Simulation summary

Q: What does r²SCAN give for B2Ni3Pt2 (space group C2/m)?
A: The mass density is 13.32 g cm⁻³, the E_compound − E_competing phases is 35 meV per atom, the cohesion energy is 5.60 eV/atom and the density of states at the Fermi energy is 0.42 per eV per atom.

Task: estimate the r²SCAN result for O7Sc2Ti2 (space group Fd-3m).
Answer: mass density 4.20 g cm⁻³ and cohesion energy 6.88 eV/atom

Task: estimate the r2SCAN+rVV10 result for NaCl-type CdTe.
Answer: mass density 7.20 g cm⁻³, E_compound − E_competing phases 125 meV per atom, cohesion energy 2.29 eV/atom and density of states at the Fermi energy 0.43 per eV per atom
Experimentally, CdTe (F-43m) has a density of 5.85 g/cm³ (polycrystal, hot-pressed) and a cohesive energy of 2.2 eV per atom.

Task: estimate the r²SCAN result for CaCdS4Zn2 (space group I-42m).
Answer: mass density 3.64 g cm⁻³, E_compound − E_competing phases 132 meV per atom and cohesion energy 3.40 eV/atom

Task: estimate the r2SCAN+rVV10 result for Cu8Ge4LiMg8Sn4 (space group F-43m).
Answer: mass density 5.57 g cm⁻³, E_compound − E_competing phases 41 meV per atom, cohesion energy 3.35 eV/atom and density of states at the Fermi energy 0.33 per eV per atom

Task: estimate the r²SCAN result for Au2GeTa2 (space group P2_1/m).
Answer: mass density 16.08 g cm⁻³, E_compound − E_competing phases 50 meV per atom, cohesion energy 5.52 eV/atom and density of states at the Fermi energy 0.39 per eV per atom

Task: estimate the r2SCAN+U result for Lu2NiO5 (space group P42/mbc).
Answer: mass density 8.42 g cm⁻³ and E_compound − E_competing phases 111 meV per atom

Q: What does r2SCAN+rVV10 give for amorphous SnSbSe (atomic ratio Sn:Sb:Se = 7:55:38) (remark: a learned potential made the glass)?
A: The ρ is 5.74 g cm⁻³.

Q: What does r²SCAN give for In2O (space group Ibam)?
A: The mass density is 6.71 g cm⁻³, the E_compound − E_competing phases is 121 meV per atom, the cohesion energy is 3.46 eV/atom and the density of states at the Fermi energy is 0.16 per eV per atom.
As measured, In2O (phase not stated) has a density of 6.99 g/cm³.

Task: estimate the r²SCAN result for MgB3C2N (space group C2/c).
Answer: mass density 2.31 g cm⁻³, E_compound − E_competing phases 77 meV per atom and cohesion energy 6.24 eV/atom

Q: What does r²SCAN give for O20Sn7Ti3 (space group Cmmm)?
A: The mass density is 6.18 g cm⁻³, the E_compound − E_competing phases is 30 meV per atom and the cohesion energy is 5.40 eV/atom.

Q: What does r²SCAN give for IrRh6RuV (space group Cmmm)?
A: The mass density is 13.01 g cm⁻³, the E_compound − E_competing phases is -1 meV per atom, the cohesion energy is 5.85 eV/atom and the density of states at the Fermi energy is 0.78 per eV per atom.

Task: estimate the r2SCAN+rVV10 result for amorphous SbPSe (atomic ratio Sb:P:Se = 40:9:51) (remark: a learned potential made the glass).
Answer: ρ 5.09 g cm⁻³

Q: What does r2SCAN+rVV10 give for amorphous Hf–Zr–O (28 at.% Hf, 5.3 at.% Zr and 66.7 at.% O) (remark: a learned potential made the glass)?
A: The ρ is 8.853 g cm⁻³, the E is 149.079 GPa, the average cation CN is 6.520, the average bond length is 2.111 Å and the formation energy E_f is -3.713 eV/atom.

Task: estimate the r2SCAN+rVV10 result for Al4O8Ti (space group C2/m).
Answer: mass density 3.59 g cm⁻³, E_compound − E_competing phases 33 meV per atom and cohesion energy 6.62 eV/atom

Q: What does r2SCAN+rVV10 give for AsBrCa2 (space group R-3m)?
A: The mass density is 3.51 g cm⁻³, the E_compound − E_competing phases is 10 meV per atom and the cohesion energy is 4.05 eV/atom.

Q: What does PBEsol give for AlGaMgO24Si10 (space group P1)?
A: The mass density is 1.70 g cm⁻³ and the E_compound − E_competing phases is 73 meV per atom.

Q: What does r²SCAN give for Th6Mn23-type Fe23Y6?
A: The mass density is 6.80 g cm⁻³, the E_compound − E_competing phases is -17 meV per atom, the cohesion energy is 4.57 eV/atom and the density of states at the Fermi energy is 0.37 per eV per atom.

Q: What does r²SCAN give for C2LuTa (space group R-3m)?
A: The mass density is 12.68 g cm⁻³, the avg. NN distance r_NN is 2.282 Å, the lattice constant a is 3.251 Å, the length of lattice vector c is 16.31 Å and the ⟨d_NN⟩ (Lu site, 6-fold coordination) is 2.396 Å.

Q: What does r2SCAN+rVV10 give for amorphous Si58Al42 oxynitride with 47% N (remark: a learned potential made the glass)?
A: The ρ is 2.94 g cm⁻³.

Task: estimate the r²SCAN result for cubic perovskite BiKO3.
Answer: mass density 6.66 g cm⁻³, E_compound − E_competing phases 74 meV per atom, cohesion energy 3.55 eV/atom and density of states at the Fermi energy 0.40 per eV per atom

Task: estimate the r2SCAN+rVV10 result for amorphous Ta–Al–Nb–O (16 at.% Ta, 9.7 at.% Al, 5.6 at.% Nb and 68.7 at.% O) (remark: a learned potential made the glass).
Answer: ρ 5.91 g cm⁻³

Task: estimate the r²SCAN result for SrY2BiSe6 (space group P1).
Answer: mass density 5.12 g cm⁻³, E_compound − E_competing phases 35 meV per atom and cohesion energy 4.41 eV/atom

Q: What does r²SCAN give for ScSiTi (space group I4/mmm)?
A: The mass density is 3.66 g cm⁻³, the cohesion energy is 5.18 eV/atom and the density of states at the Fermi energy is 0.586 per eV per atom.